We ran DFT-r2SCAN on monoclinic ScMg₂Pd₂ in C2/m and found that its elastic constant (C46) is -14.2 GPa. We ran DFT-r2SCAN on Ti8MoBi2 in C2/m and found that its elastic constant (C44) is 53.2 GPa, its elastic constant (C55) is 35.9 GPa, its elastic constant (C66) is 51.6 GPa, its elastic constant (C15) is -7.1 GPa, its elastic constant (C25) is 13.8 GPa and its elastic constant (C35) is 2.3 GPa. When Cs3Ag2I7 in I4/mmm is calculated with r²SCAN+rVV10, the elastic constant (C11) is 36.2 GPa, the elastic constant (C12) is 10.7 GPa, the elastic constant (C13) is 12.2 GPa, the elastic constant (C33) is 34.3 GPa, the elastic constant (C44) is 1.5 GPa and the elastic constant (C66) is 7.6 GPa. We ran DFT-r2SCAN on orthorhombic Nb₂Si in Pnma and found that its elastic constant (C11) is 344 GPa, its elastic constant (C12) is 162 GPa, its elastic constant (C13) is 98.6 GPa, its elastic constant (C22) is 290 GPa, its elastic constant (C23) is 123 GPa and its elastic constant (C33) is 372 GPa. When monoclinic NiAu₂(NH₃)₂(CN)₄ in C2/c is calculated with r²SCAN+rVV10, the elastic constant (C11) is 87.4 GPa, the elastic constant (C12) is 24.1 GPa, the elastic constant (C13) is 46.0 GPa, the elastic constant (C22) is 24.9 GPa, the elastic constant (C23) is 12.5 GPa and the elastic constant (C33) is 69.6 GPa. When Ba2MgHfS5 in Cmc21 is calculated with r²SCAN+rVV10 and r²SCAN, the elastic constant (C11) is 107 GPa, the elastic constant (C12) is 27.7 GPa, the elastic constant (C13) is 35.7 GPa, the elastic constant (C22) is 64.6 GPa, the elastic constant (C23) is 36.7 GPa and the elastic constant (C33) is 68.0 GPa. We ran DFT-r2SCAN on cubic Co₂AuS₄ in Fd3̄m and found that its elastic constant (C11) is 170 GPa, its elastic constant (C12) is 99.4 GPa and its elastic constant (C44) is 39.4 GPa. We ran r²SCAN+U on Y2NiFeO6 in P21/c and found that its elastic constant (C44) is 97.2 GPa, its elastic constant (C55) is 75.5 GPa, its elastic constant (C66) is 72.1 GPa, its elastic constant (C15) is -0.7 GPa, its elastic constant (C25) is -1.7 GPa and its elastic constant (C35) is 4.8 GPa. When orthorhombic Sr₄ZnGa₃ in Pmm2 is calculated with DFT-r2SCAN, the elastic constant (C44) is 19.8 GPa, the elastic constant (C55) is 11.6 GPa and the elastic constant (C66) is 22.2 GPa. We ran DFT-r2SCAN on CaLaCu in Cmcm and found that its elastic constant (C11) is 41.8 GPa, its elastic constant (C12) is 16.9 GPa, its elastic constant (C13) is 21.0 GPa, its elastic constant (C22) is 29.9 GPa, its elastic constant (C23) is 30.0 GPa and its elastic constant (C33) is 46.4 GPa. When Na2Ti3Cl8 in C2/m is calculated with r²SCAN+U, the elastic constant (C44) is 6.8 GPa, the elastic constant (C55) is 6.6 GPa, the elastic constant (C66) is 12.2 GPa, the elastic constant (C15) is 1.8 GPa, the elastic constant (C25) is -2.0 GPa and the elastic constant (C35) is 0.1 GPa. We ran r²SCAN+rVV10 on monoclinic Sn(BF₄)F in Cc and found that its elastic constant (C11) is 74.1 GPa, its elastic constant (C12) is 16.4 GPa, its elastic constant (C13) is 18.4 GPa, its elastic constant (C22) is 22.8 GPa, its elastic constant (C23) is 12.3 GPa and its elastic constant (C33) is 23.1 GPa. When Zr2Nb3Ga4 in P21/c is calculated with DFT-r2SCAN, the elastic constant (C44) is 81.3 GPa, the elastic constant (C55) is 80.9 GPa, the elastic constant (C66) is 97.7 GPa, the elastic constant (C15) is 4.6 GPa, the elastic constant (C25) is -2.8 GPa and the elastic constant (C35) is -7.5 GPa. We ran DFT-r2SCAN on tetragonal PtCuGa₄ in P4/mmm and found that its elastic constant (C11) is 152 GPa, its elastic constant (C12) is 69.2 GPa, its elastic constant (C13) is 98.2 GPa, its elastic constant (C33) is 147 GPa, its elastic constant (C44) is 41.1 GPa and its elastic constant (C66) is 22.9 GPa. When Sc2NiP in Amm2 is calculated with DFT-r2SCAN, the elastic constant (C44) is 66.7 GPa, the elastic constant (C55) is 87.0 GPa and the elastic constant (C66) is 89.8 GPa. When Cu2RhTeO6 in P-1 is calculated with DFT-r2SCAN, the elastic constant (C24) is 6.1 GPa, the elastic constant (C25) is 1.2 GPa, the elastic constant (C26) is -1.6 GPa, the elastic constant (C34) is 18.0 GPa, the elastic constant (C35) is 24.3 GPa and the elastic constant (C36) is -4.2 GPa. We ran DFT-r2SCAN on tetragonal Pt₂FeAl in I4/mmm and found that its elastic constant (C11) is 301 GPa, its elastic constant (C12) is 193 GPa, its elastic constant (C13) is 154 GPa, its elastic constant (C33) is 314 GPa, its elastic constant (C44) is 89.8 GPa and its elastic constant (C66) is 135 GPa. When CuAu5Ga4 in C2/m is calculated with DFT-r2SCAN, the elastic constant (C44) is 28.5 GPa, the elastic constant (C55) is 38.2 GPa, the elastic constant (C66) is 20.1 GPa, the elastic constant (C15) is -5.7 GPa, the elastic constant (C25) is 3.6 GPa and the elastic constant (C35) is -8.5 GPa. We ran DFT-r2SCAN on tetragonal YScRuPt in P4mm and found that its elastic constant (C11) is 236 GPa, its elastic constant (C12) is 82.1 GPa, its elastic constant (C13) is 90.2 GPa, its elastic constant (C33) is 229 GPa, its elastic constant (C44) is 49.9 GPa and its elastic constant (C66) is 55.8 GPa. When monoclinic Sc₂Mn₂Sn₂C in C2/m is calculated with DFT-r2SCAN, the elastic constant (C46) is -2.5 GPa. When orthorhombic Ti₅C₄O in Immm is calculated with DFT-r2SCAN, the elastic constant (C11) is 515 GPa, the elastic constant (C12) is 118 GPa, the elastic constant (C13) is 133 GPa, the elastic constant (C22) is 531 GPa, the elastic constant (C23) is 127 GPa and the elastic constant (C33) is 495 GPa. We ran r²SCAN+rVV10 on monoclinic Sr₂LaAgSe₄ in P2/m and found that its elastic constant (C46) is 4.4 GPa. We ran DFT-r2SCAN on La3NiAu3 in Imm2 and found that its elastic constant (C44) is 0.1 GPa, its elastic constant (C55) is 12.5 GPa and its elastic constant (C66) is 29.2 GPa. We ran r²SCAN+rVV10 on CaSn5Te6 in C2/m and found that its elastic constant (C46) is 21.4 GPa. When Tutton salt Rb₂Zn(SeO₄)₂·6H₂O is calculated with DFT-r2SCAN, the elastic constant (C44) is 9.0 GPa, the elastic constant (C55) is 14.4 GPa, the elastic constant (C66) is 6.0 GPa, the elastic constant (C15) is -5.7 GPa, the elastic constant (C25) is 1.3 GPa and the elastic constant (C35) is -2.2 GPa. We ran DFT-r2SCAN on rhombohedral Ir₃InB in R3̄m and found that its elastic constant (C11) is 408 GPa, its elastic constant (C12) is 180 GPa, its elastic constant (C13) is 118 GPa, its elastic constant (C33) is 364 GPa, its elastic constant (C44) is 60.2 GPa and its elastic constant (C14) is -1.8 GPa. We ran r²SCAN+U on Fe2GeO5 in Cmcm and found that its elastic constant (C11) is 300 GPa, its elastic constant (C12) is 152 GPa, its elastic constant (C13) is 148 GPa, its elastic constant (C22) is 320 GPa, its elastic constant (C23) is 106 GPa and its elastic constant (C33) is 336 GPa. When orthorhombic Y₄Ni₃Si in Pmm2 is calculated with DFT-r2SCAN, the elastic constant (C11) is 110 GPa, the elastic constant (C12) is 65.0 GPa, the elastic constant (C13) is 66.8 GPa, the elastic constant (C22) is 117 GPa, the elastic constant (C23) is 71.0 GPa and the elastic constant (C33) is 93.4 GPa. We ran DFT-r2SCAN on monoclinic K₄OsO₄ in C2/m and found that its elastic constant (C11) is 55.0 GPa, its elastic constant (C12) is 20.9 GPa, its elastic constant (C13) is 22.3 GPa, its elastic constant (C22) is 95.9 GPa, its elastic constant (C23) is 13.4 GPa and its elastic constant (C33) is 71.0 GPa. When C11H14N2O5 in P21 is calculated with r²SCAN+rVV10, the elastic constant (C46) is -0.2 GPa. When trigonal SiAs₄Te₇ in P3̄m1 is calculated with r²SCAN+rVV10, the elastic constant (C11) is 102 GPa, the elastic constant (C12) is 22.1 GPa, the elastic constant (C13) is 22.5 GPa, the elastic constant (C33) is 38.6 GPa, the elastic constant (C44) is 26.2 GPa and the elastic constant (C14) is 13.0 GPa. We ran r²SCAN+rVV10 on orthorhombic K₂CaCdP₂ in Ibam and found that its elastic constant (C11) is 58.4 GPa, its elastic constant (C12) is 21.0 GPa, its elastic constant (C13) is 12.3 GPa, its elastic constant (C22) is 49.9 GPa, its elastic constant (C23) is 22.4 GPa and its elastic constant (C33) is 53.7 GPa.